First-principles data

1. BaCoPuS3 in Cmcm: r²SCAN electric field gradient Vzz at Ba 2.54 ×10²¹ V/m², EFG asymmetry parameter η at the Ba site 0.38, unsigned quadrupole coupling constant (QCC) of Ba 14.5 MHz, maximum barium nuclear quadrupole resonance (NQR) frequency 7.40 MHz, electric field gradient Vzz at Co -2.83 ×10²¹ V/m², EFG asymmetry parameter η at the Co site 0.42
2. Sr2Au6Al in Fm-3m: r²SCAN electric field gradient Vzz at Sr 0.00 ×10²¹ V/m², electric field gradient Vzz at Al 0.00 ×10²¹ V/m²
3. magnesium cyanamide in R-3m: r²SCAN electric field gradient Vzz at Mg 0.57 ×10²¹ V/m², EFG asymmetry parameter η at the Mg site 0.00, unsigned quadrupole coupling constant (QCC) of Mg 2.75 MHz, maximum magnesium nuclear quadrupole resonance (NQR) frequency 0.825 MHz, electric field gradient Vzz at C -4.53 ×10²¹ V/m², EFG asymmetry parameter η at the C site 0.00
4. ScZrIn2 in P4/mmm: r²SCAN electric field gradient Vzz at Sc 1.15 ×10²¹ V/m², EFG asymmetry parameter η at the Sc site 0.00, unsigned quadrupole coupling constant (QCC) of Sc 6.13 MHz, maximum scandium nuclear quadrupole resonance (NQR) frequency 1.31 MHz, electric field gradient Vzz at Zr 5.12 ×10²¹ V/m², EFG asymmetry parameter η at the Zr site 0.00
5. Y2Pt2Zn in Immm: r²SCAN electric field gradient Vzz at Y -3.65 ×10²¹ V/m², EFG asymmetry parameter η at the Y site 0.94, electric field gradient Vzz at Zn 9.97 ×10²¹ V/m², EFG asymmetry parameter η at the Zn site 0.57, unsigned quadrupole coupling constant (QCC) of Zn 29.4 MHz, maximum zinc nuclear quadrupole resonance (NQR) frequency 8.35 MHz
6. Zr5Co6Zn in Immm: r²SCAN electric field gradient Vzz at Zn -0.62 ×10²¹ V/m², EFG asymmetry parameter η at the Zn site 0.42, unsigned quadrupole coupling constant (QCC) of Zn 1.84 MHz, maximum zinc nuclear quadrupole resonance (NQR) frequency 0.535 MHz
7. SrIrIn3 in Imma: r²SCAN electric field gradient Vzz at Sr 2.18 ×10²¹ V/m², EFG asymmetry parameter η at the Sr site 0.83, unsigned quadrupole coupling constant (QCC) of Sr 16.1 MHz, maximum strontium nuclear quadrupole resonance (NQR) frequency 2.53 MHz
8. PaCuP2 in I4/mmm: r²SCAN electric field gradient Vzz at Cu -0.86 ×10²¹ V/m², EFG asymmetry parameter η at the Cu site 0.00, unsigned quadrupole coupling constant (QCC) of Cu 4.55 MHz, maximum copper nuclear quadrupole resonance (NQR) frequency 2.28 MHz